Calculated properties

r2SCAN with HSE06 band edges run on monoclinic Sr2(CN2)Cl2 (space group #12), chlorine on the nitrogen site (Cl_N), in the growth that favours it most (remark: further charges may be stable) finished: formation energy with Fermi level in mid gap = 2.53 eV
r2SCAN+rVV10 with HSE06 band edges run on orthorhombic Cu2CdSiTe2Se2 (space group #42), selenium on the tellurium site (Se_Te), in the growth that favours it most finished: formation energy with Fermi level in mid gap = -0.05 eV
r2SCAN with HSE06 band edges run on trigonal Li2HfF6 (lithium hexafluorohafnate) (space group #162), hydrogen interstitial (H_i), in the growth that favours it most finished: formation energy with Fermi level in mid gap = 1.13 eV
r2SCAN with HSE06 band edges run on HP2-SiS2 (space group P21/c), Al on Si's site, site 4e at 0.37 0.13 0.0, in the growth that favours it most (remark: further charges may be stable) finished: formation energy with Fermi level in mid gap = 0.21 eV
r2SCAN with HSE06 band edges run on hexagonal CaP (calcium monophosphide) (space group #189), silicon dopant on a phosphorus site (Si_P), site 2e at 0 0 0.3, in the growth that favours it most finished: formation energy with Fermi level in mid gap = 2.15 eV
r2SCAN with HSE06 band edges run on monoclinic ordered Hf0.5Ti0.5O2 (space group #13), nitrogen dopant on an oxygen site (N_O), site 4g at 0.25 0.44 0.99, in the growth that favours it most (remark: further charges may be stable) finished: formation energy with Fermi level in mid gap = 1.89 eV
r2SCAN+rVV10 with HSE06 band edges run on monoclinic Li2HPO3·H2O (space group #14), oxygen vacancy (V_O), site 4e at 0.11 0.51 0.9, in equilibrium with the phases into which the crystal would decompose (remark: further charges may be stable) finished: formation energy with Fermi level in mid gap = 2.02 eV
r2SCAN+rVV10 with HSE06 band edges run on 2H-MoSe2 (space group P63/mmc), Mo on Se's site, in the growth that favours it most (remark: The perfect crystal gains by a distortion that a defect or a carrier set off in another calculation, so it is probably unstable at 0 K, and these numbers are for the undistorted form) finished: formation energy with Fermi level in mid gap = 3.69 eV
r2SCAN with HSE06 band edges run on monoclinic Y2ZnO4 (space group #12), aluminum dopant on a zinc site (Al_Zn), in the growth that favours it most (remark: further charges may be stable) finished: formation energy with Fermi level in mid gap = -0.13 eV
r2SCAN+rVV10 with HSE06 band edges run on orthorhombic BaYCuTe2Se (space group #63), lanthanum dopant on a barium site (La_Ba), in the growth that favours it most finished: formation energy with Fermi level in mid gap = 0.46 eV
r2SCAN+rVV10 with HSE06 band edges run on hexagonal La3CuSnSe7 (space group #173), hydrogen interstitial (H_i), in the growth that favours it most (remark: further charges may be stable) finished: formation energy with Fermi level in mid gap = 1.88 eV
r2SCAN+rVV10 with HSE06 band edges run on Hg2ZnTe3 (space group Cc), Te on Hg's site, site 4a at 0 0.08 0, in the growth that favours it most finished: formation energy with Fermi level in mid gap = 1.60 eV
r2SCAN with HSE06 band edges run on monoclinic YCuTeS (space group #14), fluorine dopant on a sulfur site (F_S), in the growth that favours it most finished: formation energy with Fermi level in mid gap = 1.63 eV
r2SCAN with HSE06 band edges run on monoclinic SrGa2Si2O8 (space group #14), phosphorus dopant on a silicon site (P_Si), site 4e at 0.45 0.7 0.06, in the growth that favours it most (remark: further charges may be stable) finished: formation energy with Fermi level in mid gap = -0.45 eV
r2SCAN with HSE06 band edges run on Ca9CdO10 (space group C2/m), O vacancy, site 8j at 0.25 0.1 0.25, in the growth that favours it most (remark: further charges may be stable) finished: formation energy with Fermi level in mid gap = 2.80 eV
r2SCAN with HSE06 band edges run on DyOF (space group R-3m), Tm on Dy's site, in the growth that favours it most (remark: further charges may be stable) finished: formation energy with Fermi level in mid gap = 0.06 eV
r2SCAN with HSE06 band edges run on rhombohedral K4Er3ScO8 (space group #166), nitrogen dopant on an oxygen site (N_O), site 18h at 0.16 0.84 0.56, in the growth that favours it most (remark: further charges may be stable) finished: formation energy with Fermi level in mid gap = 1.84 eV
r2SCAN+rVV10 with HSE06 band edges run on sulvanite Cu3NbTe4, titanium dopant on a niobium site (Ti_Nb), in the growth that favours it most finished: formation energy with Fermi level in mid gap = -0.24 eV
r2SCAN+rVV10 with HSE06 band edges run on Ag2HgSnSe3S (space group Cm), S vacancy, in the growth that favours it most (remark: further charges may be stable) finished: formation energy with Fermi level in mid gap = 1.32 eV
r2SCAN+rVV10 with HSE06 band edges run on monoclinic Sb2S3 (antimony trisulfide) (space group #12), sulfur self-interstitial (S_i), in the growth that favours it most finished: formation energy with Fermi level in mid gap = 0.38 eV
r2SCAN with HSE06 band edges run on orthorhombic BaAl4O7 (space group #31), aluminum vacancy (V_Al), site 4b at 0.25 0.18 0.47, in the growth that favours it most (remark: further charges may be stable) finished: formation energy with Fermi level in mid gap = 3.75 eV
r2SCAN with HSE06 band edges run on monoclinic BaMoO3(SeO3) (space group #14), chlorine dopant on an oxygen site (Cl_O), site 4e at 0.49 0.15 0.33, in the growth that favours it most (remark: further charges may be stable) finished: formation energy with Fermi level in mid gap = 1.40 eV
r2SCAN+rVV10 with HSE06 band edges run on La3CuGeSe7 (space group P63), Cu on La's site, in the growth that favours it most finished: formation energy with Fermi level in mid gap = 1.21 eV
r2SCAN+rVV10 with HSE06 band edges run on C6H3Cl2OTl (space group P21/c), O vacancy, in equilibrium with the phases into which the crystal would decompose finished: formation energy with Fermi level in mid gap = 1.24 eV
r2SCAN+rVV10 with HSE06 band edges run on monoclinic ordered AgAlTe0.5Se1.5 (space group #5), magnesium dopant on an aluminum site (Mg_Al), in the growth that favours it most finished: formation energy with Fermi level in mid gap = 0.59 eV
r2SCAN with HSE06 band edges run on orthorhombic Cu2CdGeSe2S2 (space group #42), antimony dopant on a germanium site (Sb_Ge), in the growth that favours it most finished: formation energy with Fermi level in mid gap = 1.19 eV
r2SCAN with HSE06 band edges run on inverse spinel magnesium orthostannate (space group #74), magnesium on the tin site (Mg_Sn), in the growth that favours it most (remark: further charges may be stable) finished: formation energy with Fermi level in mid gap = 2.81 eV
r2SCAN with HSE06 band edges run on HgCdO2 (space group R-3m), Cd vacancy, in equilibrium with the phases into which the crystal would decompose (remark: further charges may be stable) finished: formation energy with Fermi level in mid gap = 4.63 eV
r2SCAN+rVV10 with HSE06 band edges run on h-boron nitride (space group #194), silicon interstitial (Si_i), in the growth that favours it most finished: formation energy with Fermi level in mid gap = 6.45 eV
r2SCAN with HSE06 band edges run on orthorhombic CuNbS3 (space group #62), sulfur self-interstitial (S_i), in the growth that favours it most (remark: further charges may be stable) finished: formation energy with Fermi level in mid gap = 1.56 eV
r2SCAN+rVV10 with HSE06 band edges run on Ag2CdGeTe2Se2 (space group C2), interstitial H, in the growth that favours it most finished: formation energy with Fermi level in mid gap = 1.32 eV
r2SCAN with HSE06 band edges run on tetragonal SrGe2P2 (space group #105), sulfur dopant on a phosphorus site (S_P), in the growth that favours it most finished: formation energy with Fermi level in mid gap = 1.61 eV